crystal & symmetry & case & theory & remark & result \\
\hline
Ga₂SbTe₄Cl₇ & P2₁/c & Mössbauer hyperfine parameters of 121Sb & r2SCAN+rVV10 & - & isomer shift against InSb (Sb) -4.97 mm/s; quadrupole coupling (Sb) 8.74 mm/s; field gradient Vzz (Sb) -19.9 ×10²¹ V/m²; field gradient's asymmetry (Sb) 0.38 \\
CrAlZnS₄ & Imma & - & DFT-r2SCAN & - & formation energy -1.14 eV/atom \\
half-Heusler BiCuMg & - & - & DFT-r2SCAN & - & phonon-limited resistivity at 300 K 18.0 μΩ cm \\
Cu₇Mn & Fm3̄m & dilute limit of S doping & DFT-r2SCAN & it replaces Mn & heat of solution at saturation 2.09 eV; change of volume 0.1 Å³ per solute atom \\
LiSbTeO₆ & P3̄1c & - & DFT-HSE06 & - & computed band gap 4.33 eV \\
V₃LaO₉ & C222₁ & (010) surface plane & DFT-r2SCAN & - & surface energy 0.38 J/m2 \\
Zr₆CBi & R3̄ & - & HISS & - & bulk modulus 119 GPa \\
LaS on diamond(001) & - & - & r2SCAN with HSE06 band edges & this method failed its lab check & electron barrier 4.19 eV; hole barrier 1.11 eV \\